{"formula": "V3Mn2Ca3O12", "sg": "No. 230", "xc": "r2SCAN+U", "μ_0M [T]": 0.52, "spin polarization ratio at the Fermi level [%]": 100}
{"formula": "benitoite-type SnBaSi3O9", "case": "aluminum substitutional on tin (Al_Sn), under the most favorable growth conditions for the defect", "xc": "r2SCAN with HSE06 band edges", "remark": "further charges may be stable", "energy of formation for net charge -1 with the electron chemical potential at the VBM [eV]": 3.25}
{"formula": "CuPt-ordered In2AsP", "xc": "r2SCAN+rVV10", "rms atomic displacement of indium per Cartesian direction at 0 K [angstrom]": 0.041, "rms atomic displacement of arsenic per Cartesian direction at 0 K [angstrom]": 0.042, "rms atomic displacement of phosphorus per Cartesian direction at 0 K [angstrom]": 0.050}
{"formula": "CaBaF5", "sg": "No. 47", "xc": "DFT (r2SCAN)", "electric field gradient V_zz at Ca [×10²¹ V/m²]": 1.28, "η_Q(Ca)": 0.30, "Ca NQCC (absolute value) [MHz]": 1.26, "highest pure quadrupole resonance frequency of calcium [MHz]": 0.268}
{"formula": "K2Cs2B10O17", "sg": "No. 15", "xc": "DFT (r2SCAN)", "C44 [GPa]": 44.6, "C55 [GPa]": 20.7, "C66 [GPa]": 6.7, "C15 [GPa]": -11.0, "C25 [GPa]": 4.5, "C35 [GPa]": -33.4}
{"formula": "Zn2Si3O8", "sg": "C2/m", "case": "neutral Si-on-Zn antisite, 26-atom cell, from the pure elements", "xc": "DFT (r2SCAN)", "remark": "doubtful: it includes the strain energy of another functional's geometry", "formation energy E_f [eV]": 1.7}
{"formula": "perovskite NiKF3", "observed": "band gap = 6.2 eV (cubic perovskite, approximate value)", "xc": "DFT (PBEsol)", "computed band-gap energy [eV]": 1.3}
{"formula": "FeSbO2F2", "sg": "C2/c", "case": "neutral Fe vacancy, Fe-rich", "xc": "r2SCAN+U", "formation energy E_f [eV]": 6.2}
{"formula": "AlNi2La", "sg": "No. 51", "xc": "DFT (r2SCAN)", "avg. Bader vol. (La) [Å^3]": 22.1, "avg. Bader vol. (Ni) [Å^3]": 16.2, "avg. Bader vol. (Al) [Å^3]": 17.1}
{"formula": "In5Pt2Sr", "sg": "No. 71", "xc": "DFT (r2SCAN)", "DOS(E_F) [per eV per atom]": 0.27}
{"formula": "CaGeTe2", "sg": "No. 123", "xc": "r2SCAN+rVV10", "mean atomic volume [Å³/atom]": 29}
{"formula": "MgZnCoF6", "sg": "P-31c", "case": "(11-20) surface, ending in 3 F over MgZnCo, from the bulk band edges", "xc": "hybrid DFT (HSE06)", "surface ionization potential [eV]": 8.2}